We ran r2SCAN0 on delafossite CoPdO2 (space group R-3m) and found that its unit cell volume (hexagonal axes, 12 atoms) is 120.5 Å³.